Cs2P2S6 [Immm]; HSE06; theoretical min. direct gap 2.84 eV; theoretical band gap including spin-orbit coupling 2.82 eV
CsNd2Ag3Te5 [Cmcm]; HSE06 (remark: 4f levels left out); theoretical min. direct gap 1.73 eV; theoretical band gap including spin-orbit coupling 1.35 eV; theoretical min. direct gap (incl. SOC) 1.54 eV